Simulation summary

Within r2SCAN, FeGaGe in #70 is found to have a magnetic moment of 0.65 μB/atom.
When Ga2O3 (C2/m) is measured, the formation enthalpy is -1080 kJ/mol (298 K). Within LDA, Rh2O3(II)-type Ga2O3 (remark: doubtful: it includes the strain energy of another functional's geometry) is found to have a formation energy of -2.20 eV/atom.